Calculated properties

[r²SCAN] ScZnIn [P63mc]: magnetic moment = 0.00 μB/formula unit
[HSEsol] monoclinic ZrIBr [P21/m, monoclinic]: net moment = 0.00 μB/formula unit
[r²SCAN+U] monoclinic Tl2CdNp3O12 [C2/m, monoclinic]: total magnetic moment = 1.00 μB/formula unit
[vdW-DF-cx] hexagonal IrSCl [P63mc, hexagonal]: net moment per formula unit = 0.00 μB
[r²SCANh] cubic Y27AsN26 [Fm-3m, cubic]: magnetic moment = 0.00 μB per formula unit
[r²SCAN+U+rVV10] Ni-lizardite (Ni3Si2O5(OH)4) (remark: the magnetic order is undecided): magnetic moment = 6.00 μB/formula unit
[r²SCAN+rVV10] CsTi2NTe2 [P4/mmm]: magnetic moment per formula unit = 0.00 μB
[r²SCAN] YUO4 [R-3m]: total spin moment = 0.00 μB per formula unit
[r²SCAN+U] CoSb2O6 [P-31m]: total magnetic moment = 0.00 μB per formula unit
[r²SCAN+rVV10] LiReO3 [R3c]: total magnetic moment per formula unit = 0.00 μB
[r²SCAN+U] AgFe3O6 [P63/mcm] (remark: the magnetic order is undecided): total spin moment = 7.0 μB/formula unit
[r²SCAN+U] triclinic Ca8Ti5Re3O24 [P-1, triclinic]: magnetic moment per formula unit = 0.00 μB
[r²SCAN] tetragonal Ac2ThV2N6 [I4/mmm, tetragonal] (remark: the magnetic order is undecided): net moment = 0.00 μB/formula unit
[r²SCAN+rVV10] triclinic La2LuB3N6 [P-1, triclinic]: magnetic moment = 0.00 μB/formula unit
[r²SCAN+D4] triclinic Hg2AlBr4 [P-1, triclinic]: total magnetic moment = 0.00 μB per formula unit
[LDA] cubic Sr2WMoO6 [Fm-3m, cubic]: total magnetic moment = 0.47 μB/formula unit
[rev-vdW-DF2] tetragonal AlFeNi2C [P4/mmm, tetragonal] (remark: another spin order may be lower): total magnetic moment = 0.71 μB/formula unit
[r²SCAN+rVV10] monoclinic KGaTe2 [C2/c, monoclinic]: magnetic moment = 0.00 μB per formula unit
[r²SCAN] monoclinic Lu7AgGe4O20 [P21/c, monoclinic]: total magnetic moment per formula unit = 0.00 μB
[r²SCANh] tetragonal Mg7CdZn8Si16As32 [I-4, tetragonal]: magnetic moment per formula unit = 0.00 μB
[HSEsol] wurtzite-stannite Cu2ZnSiSe4: magnetic moment = 0.00 μB/formula unit
[RPBE] YFe2 [Fd-3m]: magnetic moment per formula unit = 2.95 μB
[r²SCAN+rVV10] hexagonal BaH2 [P63/mmc, hexagonal]: total spin moment = 0.00 μB/formula unit
[r²SCAN] orthorhombic Pt8Si [Cmmm, orthorhombic]: magnetic moment = 0.00 μB/formula unit